First-principles data

crystal & space group & functional & remark & result \\
\hline
HgMnF6 & C2/m & SCAN+rVV10 & - & volume of the conventional unit cell 191.9 Å³; number of atoms in the cell 16 \\
Ca7Pd8SnTe8O48 & P-1 & r²SCANh & - & volume of the conventional unit cell 907.9 Å³; number of formula units Z 1 \\
rocksalt scandium bismuthide & Fm-3m & DFT (LDA) & - & volume of the conventional unit cell (Z = 4) 202.6 Å³; volume per atom 25.33 Å³ \\
ε-Cu3Sn & Pmmn & DFT (PBE) & - & volume of the conventional unit cell (Z = 2) 117.3 Å³; volume per atom 14.66 Å³ \\
Li3VO4 (lithium orthovanadate) & Pmn21 & DFT (r2SCAN) & - & volume of the conventional unit cell (Z = 2) 167.5 Å³; volume per atom 10.47 Å³ \\
MgTiGa2B3 & P-3m1 & DFT (r2SCAN) & - & volume of the conventional unit cell 168.3 Å³; number of atoms in the cell 14 \\
ordered YSc0.5In0.5N2 & R-3m & PET-OMAD-S (machine-learned potential) & - & volume of the conventional unit cell (hexagonal axes, 24 atoms) 312.8 Å³ \\
EuReC2 & Cmcm & PBE+U & - & volume of the conventional unit cell (16 atoms) 256.6 Å³; volume per atom 16.04 Å³ \\
C12H12O4 & C2/m & DFT (LDA) & - & volume of the conventional unit cell (56 atoms) 442.5 Å³; volume per atom 7.902 Å³ \\
fcc strontium & - & WC & - & volume of the conventional unit cell 189.4 Å³; number of atoms in the cell 4 \\
Ca2Ag3Zn & Cm & DFT (r2SCAN) & - & volume of the conventional unit cell 268.7 Å³; number of atoms in the cell 12; volume per atom 22.39 Å³ \\
Co2BiO6 & P-31m & PET-OMat-S (machine-learned potential) & - & volume of the conventional unit cell (Z = 1) 98.15 Å³ \\
La2NiTi3O10 & I-4m2 & DFT (PBEsol) & - & volume of the conventional unit cell (Z = 2) 370.0 Å³ \\
MnAs2 & Pnnm & DFT (r2SCAN) & - & volume of the conventional unit cell (Z = 2) 111.1 Å³ \\
V4Mo2Al3C3 & C2/c & DFT (r2SCAN) & - & volume of the conventional unit cell 590.4 Å³; number of formula units Z 4 \\
HfMoAl6 & P4/mmm & DFT (r2SCAN) & - & volume of the conventional unit cell (Z = 1) 126.6 Å³ \\
Sc2Mn2CoNi3 & Fmmm & hybrid DFT (HSE06) & - & volume of the conventional unit cell (Z = 4) 462.2 Å³; volume per atom 14.44 Å³ \\
ZrNiSi & Pnma & DFT (r2SCAN) & - & volume of the conventional unit cell 178.2 Å³; number of formula units Z 4 \\
Y5O4(TeO3)2Cl3 & C2/m & DFT (r2SCAN) & - & volume of the conventional unit cell (40 atoms) 670.0 Å³; volume per atom 16.75 Å³ \\
InGa4AlN6 & R3 & PET-OMat-S+D3(BJ) (machine-learned potential) & - & volume of the conventional unit cell (hexagonal axes, 36 atoms) 429.8 Å³ \\
C20H20AgF6N4Sb & I-4 & r²SCAN+rVV10 & - & volume of the conventional unit cell (Z = 2) 1116 Å³ \\
ZrPdGe & P21/m & PET-OMAD-S (machine-learned potential) & - & volume of the conventional unit cell 301.2 Å³; number of formula units Z 6 \\
Sr2MnWO6 & I4/m & hybrid DFT (HSE06) & not the ground state & volume of the conventional unit cell 257.8 Å³; number of atoms in the cell 20; volume per atom 12.89 Å³ \\
SrRu2Sn3 & Cmcm & DFT (r2SCAN) & - & volume of the conventional unit cell (24 atoms) 535.9 Å³ \\